r2SCAN with HSE06 band edges gives antisite tantalum on the bismuth sublattice (TaBi) in hexagonal BiTa7O19 (P-6c2, no. 188) an E_ZPL (hole capture, initial charge +1) of 3.53 eV, a relaxation energy for hole capture in charge state +1 of 0.70 eV, an avg. phonon energy (h⁺ capture at q = +1) of 79 meV, a Huang–Rhys factor S (lower bound, hole capture, q = +1) of 8.8, a ΔEb (classical, nonradiative hole capture, q = +1) of 2.86 eV and a photoluminescence peak energy for radiative recombination of a valence-band hole with the defect in charge state +1 of 2.83 eV.

r2SCAN+rVV10 with HSE06 band edges gives an arsenic atom occupying a sulfur lattice site (AsS) in orthorhombic HfP2S6 (Fdd2, no. 43) (site 16b at 0.01 0.23 0.17) a full width at half maximum of the emission band at room temperature for hole capture at charge -1 of 0.41 eV.

r2SCAN and r2SCAN+rVV10 predicts that Tl2Au2P2Se6 (C2/m) has an optical permittivity ε_opt of 8.34, an ionic contribution to the dielectric constant of 8.69, a refractive index n of 2.89, a double refraction of 0.110, a normal-incidence reflectivity from ε∞ of 0.236 and an electronic polarisability of 53.0 Å³ per formula unit.

r2SCAN+D3(BJ) gives triclinic C4H10Br2CuN10 (P-1, no. 2) (at 8 GPa) a total magnetic moment per atom of 0.04 μB/atom.

r2SCAN+rVV10 gives a GeTe (111) (Fm-3m)/SbI3 (0001) (R-3) stack an interfacial work of separation of 0.31 J/m², a shortest film–substrate distance of 3.39 angstrom and a dipole potential step across the interface of 0.19 eV.

r2SCAN+rVV10 gives monoclinic Ba2Pd6BiSb (C2/m, no. 12) a σ_abs/V for a small spherical nanoparticle in water at λ = 400–700 nm of 20 μm²/μm³ and a σ_abs/V for a small spherical nanoparticle in water at λ = 700–1350 nm of 6.6 μm²/μm³.

r2SCAN gives aphthitalite (tripotassium sodium disulfate) a K0 of 38 GPa.

HSE06 gives a zirconium atom occupying a niobium site (ZrNb) in glassy O71.43Nb28.57 (mean over sites) (remark: this method missed its lab check; a learned potential made the glass) an ε_vert(0→-1) − E_VBM of 2.86 eV and a vertical CTL (0 → -1) depth from the CBM of 1.45 eV.